{"formula": "MnN", "sg": "F-43m", "xc": "r²SCAN", "unit cell volume [Å³]": 87.76, "number of formula units Z": 4}
{"formula": "In2Ga2BAs5", "sg": "R3m", "xc": "r²SCAN", "unit cell volume (hexagonal axes) [Å³]": 697.7, "number of atoms in the cell": 30}
{"formula": "Al2SbP", "sg": "P-4m2", "xc": "r²SCAN", "unit cell volume [Å³]": 98.44, "number of atoms in the cell": 4}
{"formula": "K2Mg(CO3)2", "sg": "R-3m", "xc": "HSE", "unit cell volume (hexagonal axes) [Å³]": 404.9, "number of formula units Z": 3}
{"formula": "BaAgPdZn2", "sg": "F222", "xc": "GGA-PBEsol", "unit cell volume (20 atoms) [Å³]": 424.5}
{"formula": "K2PNO6", "sg": "Pm", "xc": "SevenNet-0 (machine-learned potential)", "unit cell volume (Z = 1) [Å³]": 182.8}
{"formula": "Pd6Au2CdAg3", "sg": "I4mm", "xc": "SevenNet-0 (machine-learned potential)", "unit cell volume (Z = 2) [Å³]": 406.5, "volume per atom [Å³]": 16.94}
{"formula": "Bi24OsAs7S48", "sg": "P1", "xc": "r2SCAN+rVV10", "unit cell volume [Å³]": 2039, "number of atoms in the cell": 80}
{"formula": "Cd2SSe", "sg": "P3m1", "xc": "GGA-PBEsol", "unit cell volume [Å³]": 105.9, "number of formula units Z": 1}
{"formula": "TaZnAl2", "sg": "P4/mmm", "xc": "rev-vdW-DF2", "unit cell volume (4 atoms) [Å³]": 61.67}
{"formula": "Hf2GeN", "sg": "P6_3/mmc", "xc": "rev-vdW-DF2", "unit cell volume [Å³]": 121.0, "number of atoms in the cell": 8}
{"formula": "Mo2Rh3Ag3", "sg": "Amm2", "xc": "GGA-PBEsol", "unit cell volume [Å³]": 239.7, "number of formula units Z": 2, "volume per atom [Å³]": 14.98}
{"formula": "K2AgCl", "sg": "Cmcm", "xc": "MACE-MPA-0 (machine-learned potential)", "unit cell volume (Z = 4) [Å³]": 564.9}
{"formula": "CaPdSi3", "sg": "I4mm", "xc": "r²SCAN", "unit cell volume [Å³]": 175.9, "number of formula units Z": 2}
{"formula": "PtNiSe2", "sg": "R3m", "xc": "DFT-LDA", "unit cell volume (hexagonal axes, 12 atoms) [Å³]": 206.8}
{"formula": "TiSnO2", "sg": "P2_1", "xc": "r2SCAN+U+rVV10", "unit cell volume [Å³]": 1312, "number of formula units Z": 20}
{"formula": "Cs2PtAuF6", "sg": "Fm-3m", "xc": "SevenNet-l3i5 (machine-learned potential)", "unit cell volume [Å³]": 774.8, "number of formula units Z": 4}
{"formula": "CsRb2InCl6", "sg": "R3", "xc": "HSE", "unit cell volume (hexagonal axes) [Å³]": 1112, "number of formula units Z": 3}
{"formula": "NaBeP", "sg": "P4/nmm", "xc": "r2SCAN+rVV10", "unit cell volume (Z = 2) [Å³]": 93.18, "volume per atom [Å³]": 15.53}
{"formula": "Hf3Nb3C4", "sg": "P3m1", "xc": "GGA-PBEsol", "unit cell volume [Å³]": 138.4, "number of formula units Z": 1, "volume per atom [Å³]": 13.84}
{"formula": "Al5PAs4", "sg": "R3m", "xc": "GFN1-xTB (tight binding)", "unit cell volume (hexagonal axes) [Å³]": 647.6, "number of formula units Z": 3}
{"formula": "AlVGe2", "sg": "R3m", "xc": "PET-MAD-S 1.6 (machine-learned potential)", "unit cell volume (hexagonal axes, 12 atoms) [Å³]": 225.3}
{"formula": "CsK2", "sg": "P6_3/mmc", "xc": "DFT-LDA", "unit cell volume (12 atoms) [Å³]": 885.6}
{"formula": "Ag3InGa2Te6", "sg": "C2", "xc": "r²SCAN", "unit cell volume (Z = 2) [Å³]": 762.7}